DFT results

Task: estimate the r2SCAN with HSE06 band edges result for a Pt/Ga2AsSb(110) Schottky junction (remark: this method failed a lab check: a barrier's change between two contacts on one III–V crystal; this method failed a lab check: a barrier's change between two nitrides or other such compounds on Si or Ge).
Answer: barrier height ΦBn 0.165 eV and barrier height ΦBp 0.247 eV

Q: What does r2SCAN+U give for NiCoTeO6 in P4_2nm, no. 102?
A: The Vzz at the Ni nucleus is 0.48 ×10²¹ V/m², the (Vxx − Vyy)/Vzz at the Ni site is 0.49, the absolute value of eQV_zz/h at the nickel nucleus is 1.86 MHz, the maximum nickel nuclear quadrupole resonance (NQR) frequency is 0.969 MHz, the Vzz at the Co nucleus is -13.0 ×10²¹ V/m² and the (Vxx − Vyy)/Vzz at the Co site is 0.25.

Task: estimate the DFT (r2SCAN) result for a single zirconium impurity atom in Y15ZrSi16 in Cmm2, no. 35.
Answer: dopant heat of solution ΔH_sol -1.35 eV, dopant solution enthalpy ΔH_sol at the solid solubility limit 0.42 eV, volume change per dopant atom -9.2 Å3 and Eb (solute–vacancy) 0.05 eV

Task: estimate the MS2 result for CaAgZnSi2 in I-4m2, no. 119 (+1.5% biaxial strain in the (001) plane).
Answer: near-Fermi-level density of states (DOS, window half-width ≈ 0.2 eV) 0.207 states/eV per atom

Task: estimate the r2SCAN+rVV10 shifted to the HSE06 gap result for AgBi5S8 in F-43m, no. 216.
Answer: long-wavelength limit of the optical refractive index n∞ 3.13, electronic dielectric constant 9.78, index of refraction n for 589 nm light 3.76, direct absorption onset at α = 1 μm⁻¹ 2.22 eV, computed E_onset − Eg 0.14 eV and direct absorption onset at α = 10 μm⁻¹ 2.35 eV

Q: What does DFT (r2SCAN) give for TmIr2 in Fd-3m, no. 227?
A: The Ir–Ir nearest-neighbor distance is 2.64 Å and the shortest Tm–Ir distance is 3.10 Å.

Q: What does DFT (r2SCAN) give for ScNbIr2Sb2 in Pmn2_1, no. 31 (remark: signs depend on the cell's orientation)?
A: The optical-phonon contribution to the Pockels tensor element r33 is 0.10 pm/V, the optical-phonon contribution to the Pockels tensor element r13 is 1.08 pm/V, the optical-phonon contribution to the Pockels tensor element r51 is 0.92 pm/V, the optical-phonon contribution to the Pockels tensor element r42 is -0.73 pm/V and the optical-phonon contribution to the Pockels tensor element r23 is -0.71 pm/V.

Task: estimate the r2SCAN+rVV10 result for 1T-MnSe2.
Answer: spectral reflectance R(λ) at 450 nm 45 %, spectral reflectance R(λ) at 550 nm 45 %, spectral reflectance R(λ) at 633 nm 43 % and spectral reflectance R(λ) at 650 nm 43 %

Task: estimate the DFT (r2SCAN) result for Fe2PdSn in F-43m, no. 216.
Answer: density 9.41 g/cc, E_hull (compound itself excluded from the hull) 179 meV atom⁻¹, cohesive energy (E_coh) 4.25 eV atom⁻¹ and DOS at the Fermi level 0.38 per eV per atom

Task: estimate the DFT (r2SCAN) result for Na2LiIrO4 in P2/m.
Answer: mh* along [10−1] 2.1 mₑ, effective hole mass parallel to b 2.9 mₑ and hole effective mass mh* at 2° to the [101] axis 3.4 mₑ

Task: estimate the DFT (r2SCAN) result for SrYIr4 in F-43m, no. 216 (remark: metallic, and in good metals electrons carry most of the heat).
Answer: bulk-to-shear modulus ratio 2.94, longitudinal wave speed cL 4.37 km/s, transverse speed of sound 2.11 km/s, average elastic wave velocity vm 2.37 km/s, TD 268 K and glass limit of κ_lat 0.69 W/(m K)

Q: What does DFT-PBEsol give for YMnB2 in Pnma?
A: The cell volume per atom is 11 Å3/atom.

Q: What does HSEsol give for Zr3N2 in R-3m?
A: The computed energy band gap is 0.0 eV.

Q: What does r2SCAN+U give for MoP3O9 in Cc, no. 9?
A: The computed volume deformation potential of the minimum direct band gap is -3.60 eV, the logarithmic volume derivative of the magnetic moment is 0.00 and the bulk modulus is 51.0 GPa.

Q: What does PET-OMat-S (machine-learned potential) give for Fe3Ni5 in R-3m, no. 166 (+1.6% biaxial strain in the (0001) plane, other dimensions held)?
A: The strain energy is 7.119 meV atom⁻¹ and the average in-plane normal stress (+ tensile, − compressive) is 6.134 GPa.

Task: estimate the DFT (r2SCAN) result for PbHg2ZnF8 in P2/m, no. 10.
Answer: formation enthalpy -2.0 eV atom⁻¹

Task: estimate the r2SCAN+rVV10 result for F-43m YPtSb(100) on Fm-3m AgBr(100).
Answer: W_sep 1.15 J/m2, minimum atom–atom distance between film and substrate 2.75 Å and interface dipole barrier -0.489 eV

Q: What does DFT (r2SCAN) give for NdIrSb in I4_1md, no. 109?
A: The near-Fermi-level density of states (DOS, window half-width ≈ 0.2 eV) is 0.698 states/eV per atom, the spin polarisation of the electronic states near the Fermi level is 42.39 % and the maximum local spin moment is 2.812 Bohr magnetons.

Q: What does r2SCAN and r2SCAN+rVV10 give for MgCdSeS in P3m1, no. 156?
A: The maximum polar-mode LO frequency ωLO is 385 cm⁻¹.

Q: What does DFT (r2SCAN) give for Ca3SiO in Imma, no. 74?
A: The formation energy relative to the convex hull is 0.0 meV atom⁻¹, the cohesive energy (E_coh) is 4.39 eV atom⁻¹ and the density is 2.63 g/cc.

Q: What does r2SCAN+rVV10 give for Lu2NBr3 in C2/m?
A: The formation energy relative to the convex hull is 46 meV atom⁻¹, the cohesive energy (E_coh) is 5.12 eV atom⁻¹ and the density is 6.85 g/cc.

Q: What does DFT (r2SCAN) give for the (130) facet of YSc2O4 in Cmcm, no. 63?
A: The vacuum work function is 2.6 eV.

Task: estimate the r2SCAN+U result for FeSc2VO6 in P1.
Answer: Vzz at the Fe nucleus 14.8 ×10²¹ V/m², (Vxx − Vyy)/Vzz at the Fe site 0.22, Vzz at the V nucleus 5.87 ×10²¹ V/m², (Vxx − Vyy)/Vzz at the V site 0.34, absolute value of eQV_zz/h at the vanadium nucleus 7.38 MHz and maximum vanadium nuclear quadrupole resonance (NQR) frequency 1.56 MHz

Q: What does DFT (r2SCAN) give for NaBiTi2O6 in R3, no. 146?
A: The shear modulus G is 46 GPa and the elastic modulus is 122 GPa.